Calculated properties

Boltzmann transport at a constant relaxation time (r2SCAN's bands fitted to HSE06's, with spin-orbit coupling) run on AgInS2 (Pna21), temperature: 600, bands: hse06, doping: 19 finished: Seebeck coefficient with 10¹⁹ electrons per cm³ at 600 K from the bands alone = -174 μV/K, conductivity mass with 10¹⁹ electrons per cm³ at 600 K = 0.20 mₑ, complexity factor with 10¹⁹ electrons per cm³ at 600 K = 0.8, peak power factor with electrons at 600 K for 10 fs = 4.5 μW/(cm K²), peak power factor with electrons at 600 K for 10 fs along the best axis = 4.9 μW/(cm K²), ratio of the best axis's peak power factor with electrons at 600 K to the worst axis's at that doping = 1.2